DFT results

tetragonal Cu7Sb [I4/mmm, #139]; r2SCAN meta-GGA; formation enthalpy: 0.07 eV atom⁻¹
cubic Al2Th [Fd-3m, #227], Ge at the Al position, 1 in 16; r2SCAN+rVV10; substitution energy: -0.03 eV
tetragonal SrNa2P4O12 [P4/nbm, #125]; r2SCAN meta-GGA; calculated density: 3.08 g cm⁻³; energy above the lowest-energy combination of other phases: -4 meV/atom; cohesive energy per atom: 5.29 eV atom⁻¹
monoclinic SrSbS2F [P2_1/m, #11]; r2SCAN+rVV10 with independent particles and HSE06's gap, at long wavelengths; IPA birefringence Δn(0) in the static limit: 0.855; static refractive index in the independent-particle approximation: 2.94
hexagonal Ga2ZnNi3 [P6/mmm, #191]; r2SCAN meta-GGA; phonon-limited electrical resistivity at 300 K in the lowest-resistivity direction: 4.37 uOhm cm; electrical resistivity anisotropy ratio (max/min): 4.88; electrical resistivity due to phonon scattering at 77 K, calculated with Ziman's formula and the r2SCAN functional: 1.46 uOhm cm; r2SCAN relative temperature coefficient of the electron-phonon resistivity, d(ln ρ)/dT, at 300 K: 0.36 % per K; electron transport lifetime τtr at 300 K (Drude model, r2SCAN): 18.4 fs; plasma energy ħω_p (r2SCAN): 5.35 eV
tetragonal sodium cobalt silicate [I-4, #82]; r2SCAN+U; mean atomic volume: 12.4 Å³/atom
TiNi2Al [Fm-3m]; DFT (PBEsol); formation enthalpy: -0.64 eV atom⁻¹
wurtzite aluminum nitride [P6_3mc, #186], at 20 GPa; GW (G0W0@PBE); calculated direct band gap: 6.625 eV [experiment: AlN (2H, P63mc) at ambient pressure: band gap 6.2 eV (direct)]